DFT results

With r2SCAN, we obtain for GdYO2 in P63/mmc (remark: metallic, and in good metals electrons carry most of the heat) a ratio of bulk modulus to shear modulus of 2.07, a longitudinal wave velocity of 5.33 km/s, a transverse wave speed cT of 2.89 km/s, a mean sound speed of 3.22 km/s, a Debye temperature θD of 364 K and a theoretical minimum κL of 0.89 W/m-K.